Q: What does r²SCAN give for Au7Sr2Zn (P-4m2)?
A: The interband ε2 (3 eV) is 7.0 and the interband ε2 (5 eV) is 5.5.

Task: estimate the r²SCAN result for SrAg7Al5 (Imm2).
Answer: energy of formation -0.17 eV per atom

Task: estimate the PBEsol+DMFT at 600 K with a fixed double counting result for SrCo2Rh3 (P6/mmm) (double counting: fixed, bands: pbesol, kelvin: 600).
Answer: magnetic ions' share of the states at the poorer edge of the gap by DMFT, taken as 0 if there is no gap or a wide band sets it 0.00 %

Q: What does HSE give for IrPtSc2(110) (P4/mmm) (9.1 Å film)?
A: The work function is 4.05 eV.

Task: estimate the r2SCAN+rVV10 result for P6_3mc MoN (10-10)/P6_3/mmc CuAlO2 (10-10).
Answer: shortest distance across 2.02 Å

Q: What does r2SCAN+U give for F6FeMgNa (P321)?
A: The energy of formation is -3.14 eV per atom.

Q: What does r2SCAN+rVV10 give for Ca5Sb2Te2 (Cmce) (at 300 K)?
A: The lattice thermal conductivity within one 100 nm grain (a) is 0.87 W/(m K), the lattice thermal conductivity within one 100 nm grain (b) is 0.79 W/(m K) and the lattice thermal conductivity within one 100 nm grain (c) is 0.93 W/(m K).

Q: What does r²SCAN give for Fe4TiZr (F-43m)?
A: The shear modulus is 85.7 GPa, the Young's modulus is 214 GPa, the Poisson ratio is 0.25, the density is 7.11 g/cm³, the hydrostatic bulk modulus is 142 GPa and the universal anisotropy index is 0.14.

Q: What does r²SCAN give for CaCuGe2O6 (P2_1/c) (at 300 K)?
A: The lattice thermal conductivity within one 100 nm grain (a) is 2.7 W/(m K), the lattice thermal conductivity within one 100 nm grain (b) is 2.5 W/(m K) and the lattice thermal conductivity within one 100 nm grain (c) is 3.4 W/(m K).

Q: What does GGA-PBEsol give for fluorite-type cobalt disilicide (+2% biaxial strain in the (001) plane, other dimensions held)?
A: The resistivity at 300 K is 10.5 μΩ cm.
Experimentally, unstrained CoSi2 (Fm-3m) has a resistivity of 17.2 μΩ cm (single crystal, 298 K, high residual resistivity from defects).

Q: What does r²SCAN give for Al2FeHf2Ir2Mn (P-4m2)?
A: The log moment slope with log volume is 2.04 and the hydrostatic bulk modulus is 157 GPa.

Task: estimate the SevenNet-0 (machine-learned potential) result for MgSeO4 (I-4).
Answer: lowest optical phonon at the zone centre (negative if imaginary) 95.34 cm⁻¹